Simulation summary

Al_Ti in trigonal TiScSbO6 in P-31c was studied in r²SCAN with HSE06 band edges (remark: further charges may be stable), where its zero-phonon transition energy for electron capture by the q = 0 defect equals 3.27 eV, its relaxation energy E_rel (electron capture, initial charge 0) equals 1.22 eV, its mean phonon energy ħω for electron capture at q = 0 equals 61 meV, its lower bound on the HR factor for electron capture at charge 0 equals 20.1, its classical energy barrier to non-radiative electron capture by the defect in charge state 0 equals 0.86 eV and its peak emission energy E_em for electron capture at charge 0 (if radiative) equals 2.05 eV.
Within DD-RSH-CAM, Ga_Ge in triclinic ordered GeSe0.75S0.25 in P-1 (Wyck. 2i, x/a = 0.24, y/b = 0.87, z/c = 0.38) is found to have a zero-phonon transition energy for electron capture by the q = 0 defect of 0.95 eV, a relaxation energy E_rel (electron capture, initial charge 0) of 0.42 eV, a mean phonon energy ħω for electron capture at q = 0 of 22 meV, a lower bound on the HR factor for electron capture at charge 0 of 18.7, a classical energy barrier to non-radiative electron capture by the defect in charge state 0 of 0.17 eV and a peak emission energy E_em for electron capture at charge 0 (if radiative) of 0.53 eV.
Within r²SCAN with HSE06 band edges, Sn_Bi in triclinic Ta2Bi4O11 in P-1 (Wyck. 2i, x/a = 0.07, y/b = 0.05, z/c = 0.32) is found to have a zero-phonon transition energy for electron capture by the q = 0 defect of 2.68 eV, a relaxation energy E_rel (electron capture, initial charge 0) of 0.96 eV, a mean phonon energy ħω for electron capture at q = 0 of 53 meV, a lower bound on the HR factor for electron capture at charge 0 of 18.0, a classical energy barrier to non-radiative electron capture by the defect in charge state 0 of 0.78 eV and a peak emission energy E_em for electron capture at charge 0 (if radiative) of 1.73 eV.
H_i in quartz-type BAsO4 was studied in r²SCAN with HSE06 band edges, where its zero-phonon line for hole capture in charge state -1 equals 3.74 eV, its E_rel (h⁺ capture at q = -1) equals 1.47 eV, its mean phonon energy of the q → q + 1 hole-capture transition with q = -1 equals 69 meV, its Huang–Rhys factor (lower bound) for hole capture in the -1 charge state equals 21.4, its classical barrier ΔE_b for non-radiative hole capture in the -1 charge state equals 0.88 eV and its peak emission energy E_em for hole capture at charge -1 (if radiative) equals 2.28 eV.
Within DFT-HSE06, O on As's site in MgGeAs2 in I-42d is found to have a zero-phonon line for hole capture in charge state -1 of 0.76 eV, an E_rel (h⁺ capture at q = -1) of 0.46 eV, a mean phonon energy of the q → q + 1 hole-capture transition with q = -1 of 21 meV, a Huang–Rhys factor (lower bound) for hole capture in the -1 charge state of 21.6 and a classical barrier ΔE_b for non-radiative hole capture in the -1 charge state of 0.05 eV.
Sb_Ge in trigonal ordered Ge0.25Si0.75O2 in P3221 was studied in r²SCAN with HSE06 band edges, where its zero-phonon line for hole capture in charge state 0 equals 3.60 eV, its E_rel (h⁺ capture at q = 0) equals 1.70 eV, its mean phonon energy of the q → q + 1 hole-capture transition with q = 0 equals 68 meV, its classical barrier ΔE_b for non-radiative hole capture in the 0 charge state equals 0.53 eV, its peak emission energy E_em for hole capture at charge 0 (if radiative) equals 1.90 eV and its emission linewidth at room temperature for hole capture by the 0 charge state equals 0.86 eV.
Within r²SCAN with HSE06 band edges, Cl_Se in pyrite-type MgSe2 (remark: further charges may be stable) is found to have a zero-phonon transition energy for electron capture by the q = 0 defect of 1.26 eV, a relaxation energy E_rel (electron capture, initial charge 0) of 0.43 eV, a mean phonon energy ħω for electron capture at q = 0 of 27 meV, a lower bound on the HR factor for electron capture at charge 0 of 15.8, a classical energy barrier to non-radiative electron capture by the defect in charge state 0 of 0.40 eV and a peak emission energy E_em for electron capture at charge 0 (if radiative) of 0.83 eV.
Within r²SCAN with HSE06 band edges, Ni on Mg's site in MgCdO2 in R3m (remark: further charges may be stable) is found to have a zero-phonon line for hole capture in charge state 0 of 1.29 eV, an E_rel (h⁺ capture at q = 0) of 0.69 eV, a mean phonon energy of the q → q + 1 hole-capture transition with q = 0 of 57 meV and a Huang–Rhys factor (lower bound) for hole capture in the 0 charge state of 12.1.